According to r2SCAN+D3(BJ), Cu2Bi2O2SSe [No. 99] (+2.4% uniaxial strain along [001]) has a strain averaged over the two transverse directions of -0.649 %.
According to HSE, LiLaAg2P2 [No. 164] has a computed band gap of 0.56 eV.
At the PET-OMat-S (machine-learned potential) level, Fe2CoPtNi2 [No. 99] (-2.4% biaxial strain in the (110) plane, other dimensions held) shows a lowest optical phonon frequency at Γ (imaginary shown as negative) of 89.37 cm-1.
At the r2SCAN+U level, MnInO3 [P63cm] shows a formation energy from the elements of -1.98 eV per atom.
According to GGA-PBEsol, CuGaSTe [No. 9] has an atomic volume of 22.1 A^3/atom.
At the GGA-PBEsol level, MnNi3Co [No. 107] (remark: doubtful: the cells may be in different spin or electronic states, so their differences needn't come from the stated change) shows an atomic volume of 11.0 A^3/atom.
According to r²SCAN, Pt3Ga4 [No. 12] has a Pt 5d PDOS at E_F (states/eV/Pt atom) of 0.18, a Ga 4s PDOS at E_F (states/eV/Ga atom) of 0.066 and a Ga 4p PDOS at E_F (states/eV/Ga atom) of 0.36.
At the r²SCAN level, Cu5Au6As [No. 71] shows an average Bader volume of Cu of 11.1 Å3, an average Bader volume of Au of 18.3 Å3 and an average Bader volume of As of 16.7 Å3.